According to r2SCAN+rVV10, W (110) [Pm-3n] on ScAlO3 (100) [Pnma] (remark: this method failed a lab check: work of separation) has a work of separation of 2.63 J m-2.
At the r2SCAN+rVV10 level, MgHfCl6 (P-31c) shows an EFG tensor eigenvalue V_zz for Mg of 0.029 ×10²¹ V/m², a Mg quadrupolar asymmetry parameter η_Q of 0.00, an abs(C_Q) for Mg of 0.141 MHz, a frequency of the uppermost Mg NQR line of 0.042 MHz, an EFG tensor eigenvalue V_zz for Hf of 1.26 ×10²¹ V/m² and a Hf quadrupolar asymmetry parameter η_Q of 0.00.
At the HSE12+SOC level, BaSrCuZn (R3m) (on the lattice of BaSrPtZn) shows an electronic density of states near the Fermi level (within about 0.2 eV) of 0.647 states/eV per atom.
At the r2SCAN+rVV10 level, C6H5AsN2S2 (P-1) shows a compression modulus of 12 GPa.
At the r2SCAN level, MgMoCo (Pc) shows a mean atomic volume of 16 Å^3/atom.
At the r2SCAN+rVV10 level, roubaultite (Cu2U3O8(CO3)2(OH)2·4H2O) shows a magnetic moment of 0.1 μ_B/atom.
At the r2SCAN level, Hg3ZnS3Se (P3m1) shows a density of 6.948 g/cm3, an average nearest-neighbor distance of 2.490 Å, a lattice parameter a of 4.115 Å, a unit cell dimension c of 13.72 Å and a ⟨d⟩ from the Hg site to its 4 NNs of 2.582 Å.
At the r2SCAN level, Si5CGe4 (I-4m2) (at 3 GPa) shows a lattice parameter a of 3.710 Å, a unit cell dimension c of 26.43 Å, a density of 4.043 g/cm3, an average nearest-neighbor distance of 2.257 Å, a minimum first-shell coordination distance d_min of C of 2.087 Å and a maximum distance from C to its first-shell neighbors of 2.087 Å.
According to r2SCAN, Zr2AuGa2 (P4/mbm) has a shear modulus of 86.0 GPa, a modulus of elasticity in tension of 213 GPa, a Poisson's ratio σ of 0.24, a density of 9.37 g/cm3, a bulk modulus B of 135 GPa and an elastic anisotropy (universal index) of 0.29.
At the rVV10 level, In2BaCl2Br2 (C2/m) shows a lowest zone-center optical phonon frequency (negative if imaginary) of 24.02 cm-1.
At the SevenNet-l3i5 (machine-learned potential) level, Cu5Pd (R32) shows a lowest zone-center optical phonon frequency (negative if imaginary) of 94.20 cm-1.
At the r2SCAN with HSE06 band edges level, K on Ba's site in Ba3MgSb2O9 (P63/mmc) (site 4f at 1/3 2/3 0.09, in the growth that favours it most) (remark: further charges may be stable) shows a formation energy ΔE_f with the Fermi level at the center of the bandgap of -0.14 eV.